First-principles data

[BEEF-vdW against the same mixture relaxed again] Zr2FeH5 (zirconium iron hydride) in P4/ncc, compare: mixture: E(compound) − E(competing-phase mixture) in BEEF-vdW = 50 meV/atom